First-principles data

When LaLiCdAs2 in P3m1 (-0.75% equibiaxial strain in (0001)) is calculated with PBEsol, the average electron effective mass is 0.40 m0.

We ran r2SCAN on CmB4O8 in C2/c and found that its ΔHf (incl. SOC) is -2.654 eV per atom and its density of states at the Fermi energy including spin-orbit interaction is 0.28 per eV per atom.

We ran r2SCAN and HSE06 on NaCu(IO3)3 in P-1 and found that its highest LO frequency of the IR-active modes is 848 cm^-1.

When a film of hexagonal InN(11-20) on tetragonal MnO2(110) is calculated with r2SCAN+rVV10 with HSE06 band edges, the valence-band edge of InN above that of MnO2 is 0.473 eV and the conduction-band edge of InN above that of MnO2 is -0.618 eV.

We ran r2SCAN+rVV10 on monoclinic SrBi2O4(100) deposited on monoclinic AlNbO4(110) and found that its work of separation W_sep is 0.876 J m⁻², its d_min (film–substrate) is 1.96 angstrom and its dipole potential step across the interface is -2.45 eV.

We ran r2SCAN+U on CuMn2O4 in Imma and found that its E_f is -1.65 eV per atom.

When W2Rh9Cu in P4/mmm is calculated with r2SCAN, the 450 nm reflectance is 69 %, the 550 nm reflectance is 72 %, the 633 nm reflectance is 68 % and the 650 nm reflectance is 68 %.

When GeAsTe in Pnna is calculated with r2SCAN+rVV10, the principal component of the electric field gradient at the arsenic site is -14.0 ×10²¹ V/m², the ηQ(As) is 0.45, the magnitude of CQ(As) is 105 MHz, the position of the highest-frequency peak in the arsenic NQR spectrum is 54.3 MHz, the principal component of the electric field gradient at the tellurium site is -56.8 ×10²¹ V/m² and the ηQ(Te) is 0.28.

When H2Hg2O3 in P-3m1 is calculated with BEEF-vdW, the mean atomic volume is 13.3 A^3/atom.

When Mg3RhIn2 in Cmmm is calculated with r2SCAN, the orbital-resolved DOS at EF for Rh 4d (eV⁻¹ per Rh atom) is 0.52, the orbital-resolved DOS at EF for In 5s (eV⁻¹ per In atom) is 0.095 and the orbital-resolved DOS at EF for In 5p (eV⁻¹ per In atom) is 0.45.

When NiPtCuAl in F-43m is calculated with r2SCAN, the ħω_p is 6.38 eV, the vF,rms is 6.30 ×10⁵ m/s, the electrical resistivity times electron MFP is 8.81 ×10⁻¹⁶ Ω m² and the transport spin polarisation is 24 %.

When holes in Lu3BC3 in Cmcm is calculated with r2SCAN + spin-orbit coupling (remark: The undoped crystal's own electrons and holes change the coefficient by 10 μV/K or more up to 10²¹ per cm³ at 300 K, up to 10²¹ at 600 K and up to 10²¹ at 900 K, and the second set's often at heavier doping and lower temperature too. Those values, of which some even have their sign reversed, hang on the overlap, and on giving electrons and holes the same relaxation time. r2SCAN can close a real gap), the peak relaxation-time-normalized power factor at 900 K is 0.40 ×10¹⁰ W/(m K² s).

We ran r2SCAN with HSE06 band edges on a boron vacancy in CuBSe2 in Pna2_1 (in the growth limit that most favours this defect) and found that its formation energy for EF in the middle of the band gap is -0.27 eV.

We ran HSE06 + spin-orbit coupling on Cd0.25Mg0.75S/Si0.125Ge0.875 on Ge(110) and found that its valence-band edge of Cd0.25Mg0.75S above that of Si0.125Ge0.875 is -2.823 eV, its computed Eg(Cd0.25Mg0.75S) is 3.708 eV and its computed Eg(Si0.125Ge0.875) is 0.767 eV.

When La5Pd2Pt5 in C2/m is calculated with r2SCAN, the 450 nm reflectance is 43 %, the 550 nm reflectance is 45 %, the 633 nm reflectance is 45 % and the 650 nm reflectance is 45 %.

We ran r2SCAN on Nb5Ga2Sn in Fmmm and found that its 400–700 nm absorption cross section per volume of a sphere in water in the small-particle limit is 12 μm²/μm³ and its 700–1350 nm absorption cross section per volume of a sphere in water in the small-particle limit is 4.6 μm²/μm³.

When EuY2Se3 in P-3m1 is calculated with r2SCAN+rVV10, the E_f is -2.16 eV per atom.

When U3Co4Ge7 in I4/mmm is calculated with r2SCAN, the density of states at the Fermi energy including spin-orbit interaction is 0.82 per eV per atom.

We ran r2SCAN on Ti4Ta4W3 in C2/m and found that its resistivity–mean free path product along the worst axis is 23.1 ×10⁻¹⁶ Ω m².

We ran r2SCAN on BaY(BO3)2 in R-3 and found that its single-crystal elastic constant C11 is 154 GPa, its single-crystal elastic constant C12 is 64.6 GPa, its single-crystal elastic constant C13 is 58.7 GPa, its single-crystal elastic constant C33 is 76.0 GPa, its single-crystal elastic constant C44 is 23.2 GPa and its single-crystal elastic constant C14 is 12.3 GPa.

When ScNbTc in P4/nmm is calculated with r2SCAN+rVV10, the mean atomic volume is 18.2 A^3/atom.

When the interface of In0.25Al0.5625Ga0.1875As with In0.375Al0.625As0.75Sb0.25 on a (001) InP substrate is calculated with HSE06 + spin-orbit coupling, the conduction-band edge of In0.375Al0.625As0.75Sb0.25 above that of In0.25Al0.5625Ga0.1875As is 0.099 eV, the valence-band edge of In0.25Al0.5625Ga0.1875As above that of In0.375Al0.625As0.75Sb0.25 is -0.266 eV, the computed Eg(In0.25Al0.5625Ga0.1875As) is 1.487 eV and the computed Eg(In0.375Al0.625As0.75Sb0.25) is 1.320 eV.

We ran r2SCAN on Y3Zn2Al3 in Cmcm and found that its ħω_p is 2.58 eV, its vF,rms is 3.53 ×10⁵ m/s, its electrical resistivity times electron MFP is 27.9 ×10⁻¹⁶ Ω m², its smallest intraband plasma frequency is 2.20 eV, its max. plasma freq. is 2.84 eV and its ρ × λ (best axis) is 23.8 ×10⁻¹⁶ Ω m².

When FeRhCoSi in F-43m (uniaxial strain ε = -2% along [001]) is calculated with r2SCAN, the lowest Γ-point phonon frequency excluding acoustic modes (imaginary reported as negative) is 210.4 cm^-1.